Calculated properties

- amorphous In51Zn29Al20 oxide: r2SCAN with HSE06's shift (remark: a learned potential made the glass) real part of the refractive index at 633 nm 2.021
- amorphous Si-C-H (27 at.% C and 19 at.% H, balance Si, mass density 2.405 g cm⁻³): r2SCAN with HSE06's shift (remark: a learned potential made the glass; this method failed a lab check: refractive index) real part of the refractive index at 633 nm 3.152
- amorphous Sn0.66Ga0.18In0.16O1.83: r2SCAN with HSE06's shift (remark: a learned potential made the glass) real part of the refractive index at 633 nm 2.076
- amorphous Si54N21H14C11 at 2.229 g/cm³: r2SCAN with HSE06's shift (remark: a learned potential made the glass; this method failed a lab check: refractive index) real part of the refractive index at 633 nm 3.007